- γ-GaSe [R3m]: PET-OMAD-S+D3(BJ) (machine-learned potential) volume of the conventional unit cell (hexagonal axes) 274.2 Å³, number of atoms in the cell 12
- SrAgSn [P63/mmc]: SOGGA cell volume 156.5 Å³, number of atoms in the cell 6
- cubic FrKGaAgCl₆ [F4̄3m]: SCAN cell volume V 1055 Å³, number of atoms in the cell 40
- BiSi2O4 [C2]: r2SCAN+rVV10 conventional cell volume 2290 Å³, number of formula units Z 20